Calculated properties

ordered Hf0.75Zr0.25Cl2 (R3m, No. 160) / r2SCAN+D3(BJ) / hole conductivity effective mass (directional harmonic mean) 0.598 m_e / highest Γ-point phonon frequency of the simulation cell 329.8 cm⁻¹ / ΔH_mix relative to ZrCl2 (R3m) and HfCl2 (R3m) -0.001 meV per atom
intermetallic Pd4AgBi (C2/m, No. 12) / r²SCAN / shear modulus 33.3 GPa / Young's modulus E 92.5 GPa / Poisson coefficient 0.39 / theoretical density 12.2 g/cc / hydrostatic bulk modulus 140 GPa / universal anisotropy 1.2
I4/mmm WSi2(110) on R-3 MgTiO3(0001) / r2SCAN+rVV10 (remark: this method failed a lab check: work of separation) / work per unit area to separate the interface into two free surfaces 0.771 J/m2
RbLaPd2H6 (rubidium lanthanum palladium hydride) (C2/c, No. 15) / r2SCAN shifted to the HSE06 gap / calculated blueshift of the absorption onset from the bandgap 0.03 eV / direct absorption onset at α = 10 μm⁻¹ 1.71 eV / coefficient of direct absorption for 589 nm light 24 per μm / ideal solar cell efficiency for a 0.5 μm thick absorber with direct absorption only 31.0 %